Crystal; Space group; Case; experimental value; Functional; Calculated band gap [eV]
LiCl; P6₃mc; start: r²SCAN; LiCl (rock salt, Fm-3m): band gap 9.4 eV (mostly low-temperature values); GW (G0W0@r2SCAN); 9.38